DFT results

compound & symmetry & system & functional & remark & result \\
\hline
LaSc0.25Lu0.75O3–SrSnO3 heterointerface, strained to SrSnO3 (001) & - & - & a dielectric-dependent hybrid + SOC & - & valence-band offset (first layer minus the second layer) 1.085 eV; calculated energy gap of the first layer 6.308 eV; calculated energy gap of the second layer 4.281 eV \\
rhombohedral KTiS2 & R3m & - & HSE06 & - & max abs(m) in Ti atomic spheres 0.81 μB \\
Ca2LaNbO6 & Pc & - & r²SCAN & without LO-TO splitting & top zone-centre optical mode 733 cm^-1 \\
chalcopyrite BeSiAs2 & - & Li-on-Be substitution, Δμ at the growth limit of lowest defect ΔH_f & r2SCAN with HSE06 band edges & - & formation energy E_f of the defect with charge 0 for a Fermi level at the top of the valence band 1.39 eV; formation energy E_f of the defect with charge -1 for a Fermi level at the top of the valence band 1.45 eV \\